Computed values

amorphous 42.9Nb2O5–47.1HfO2–10TeO2 (mol%); r2SCAN+rVV10 (remark: a learned potential made the glass); mass density 5.909 g/cm^3; elastic modulus 88.613 GPa; average cation CN 5.783; average bond length d_avg 2.015 Å; formation energy per atom -3.009 eV atom⁻¹
SrBiBS4 in P21/m; r2SCAN shifted to the HSE06 gap; principal refractive index at 589 nm (axis nearly normal to the ab plane) 2.90; 589 nm refractive index along an indicatrix axis inclined at 8° to a 3.06; refractive index nb at 589 nm 3.06
Si (silicon), pair made of Bi on a lattice site and P on a lattice site (Bi(Si)–P(Si)); HSE06; binding energy of the complex for Fermi energy at the valence band edge (energy released on pairing) -0.48 eV; binding energy of the complex for Fermi energy at mid-gap (energy released on pairing) -0.48 eV; binding energy of the complex for Fermi energy at the conduction band edge (energy released on pairing) 0.55 eV; binding energy of the complex for neutral defects (energy released on pairing) 0.55 eV
CuGaTeSe in Cc, n-type conduction; r2SCAN+SOC (remark: The undoped crystal's own electrons and holes change the coefficient by 10 μV/K or more up to 10¹⁸ per cm³ at 900 K, and the second set's often at heavier doping and lower temperature too. Those values hang on the gap, and on giving electrons and holes the same relaxation time. r2SCAN usually makes a gap too narrow. HSE06 gives these bands a gap of 1.26 eV); thermopower at 900 K for a doping level of 1e+18 cm⁻³ -338 uV/K; thermopower at 900 K for a doping level of 1e+19 cm⁻³ -222 uV/K; thermopower at 900 K for a doping level of 1e+20 cm⁻³ -156 uV/K
IrIn4S2 in C2/m; r2SCAN+rVV10; iridium 5d density of states at the Fermi energy per eV per iridium atom 0.34; indium 5s density of states at the Fermi energy per eV per indium atom 0.056; indium 5p density of states at the Fermi energy per eV per indium atom 0.081; sulfur 3p density of states at the Fermi energy per eV per sulfur atom 0.040
ScNi2Ga in P63/mmc; r2SCAN; average formation energy E_f for a vacancy set 1.56 eV
urea (CH4N2O) in P-421m; r2SCAN+D3(BJ); CBM effective mass 0.76 mₑ
Sc5AlSb2 in I4/mcm; r2SCAN; average net Bader charge per Sc atom 1.24 e; average net Bader charge per Al atom -1.88 e; average net Bader charge per Sb atom -2.15 e